r2SCAN meta-GGA predicts that a neutral Se vacancy (site 6 of 6) in a sheet of Hf3ZrS2Se6 (36-atom cell) has a geometric thickness (center to center of the outermost atoms) of 3.436 Å, a mean radial shift ⟨Δr⟩ of the defect's first neighbours (negative if inward) of 0.381 Å and a largest displacement of a host atom of 0.404 Å.